Calculated properties

| Compound | Symmetry | Functional | Bulk modulus B$_{0}$ [GPa] |
|---|---|---|---|
| Ti$_{3}$ON$_{3}$ | Cmcm | DFT-r2SCAN | 259 |